First-principles data

cubic Bi₃Pr₄(100) surface in I4̄3d, No. 220, outermost layer Bi, subsurface 2 Pr by r2SCAN+rVV10 → work function φ 3.54 eV
CaCo2Si2 in I4/mmm, (001) surface, ending in Ca over Si by r²SCAN → work function φ 2.78 eV
L12 FeNi₃(311) surface, 5.3 Å slab by optPBE-vdW → work function φ 4.75 eV
cubic Be₁₃Ca(111) surface in Fm3̄c, No. 226, outermost layer 3 Be, subsurface Ca by r²SCAN → work function φ 3.89 eV
tetragonal Au₂Gd₂Sn(110) surface in P4/mbm, No. 127, outermost layer Gd, subsurface Au by r²SCAN → work function φ 3.28 eV
orthorhombic N₄Y₃Zr(201) surface in Cmmm, No. 65 by r²SCAN → work function φ 1.83 eV
YBi12O20 in I23, (110) surface, ending in Bi over 2 O by r²SCAN → work function φ 4.49 eV
tetragonal Al₃CoCuNi(110) surface in P4mm, No. 99, 8.1 Å slab by r²SCAN (remark: doubtful) → work function φ 4.75 eV
hexagonal IrSc₆Te₂(112̄0) surface in P6̄2m, No. 189, outermost layer Sc, subsurface 2 Sc by r²SCAN → work function φ 3.17 eV
monoclinic CaIr₂O₉Sr₃(100) surface in P2₁/c, No. 14, outermost layer Ca, subsurface O and Sr by r²SCAN → work function φ 1.89 eV
tetragonal B₂BeSi(116) surface in I4₁/amd, No. 141 by r²SCAN → work function φ 4.90 eV
tetragonal CoPt₂(103) surface in I4/mmm, No. 139, outermost layer CoPt₂, subsurface CoPt₂ by r²SCAN → work function φ 5.21 eV
cubic MoNb₂Ti(110) surface in F4̄3m, No. 216, 6.8 Å slab by r²SCAN → work function φ 4.60 eV
rhombohedral Li₃Se₈Sn₄(0001) surface in R3̄m, No. 166 by r2SCAN+rVV10 → work function φ 3.56 eV
monoclinic C₆MoTi₅(010) surface in C2/m, No. 12, outermost layer Ti₂C₂, subsurface TiMoC₂ by r²SCAN → work function φ 3.49 eV
orthorhombic Mo₆NbTa₂W₃(001) surface in Immm, No. 71, outermost layer TaWMo₂, subsurface NbWMo₂ by r²SCAN → work function φ 4.60 eV